With r2SCAN+rVV10, we obtain for Ni2Sc2Te5 [C2/m] a unit cell volume (Z = 2) of 483.7 Å³ and a volume per atom of 26.87 Å³.

Calculations on tantalum(IV) sulfide (TaS2) [R-3m] with rev-vdW-DF2 yield a unit cell volume (hexagonal axes, 9 atoms) of 176.4 Å³.